Computed values

[PBEsol] RbMg4PAs2 (P4/mmm): mass per unit volume = 3.028 g/cm³, average nearest-neighbour interatomic distance = 2.764 Å, lattice parameter a = 4.396 Å, c = 10.32 Å, average nearest-neighbor distance at the 20-coordinate Rb site = 4.055 Å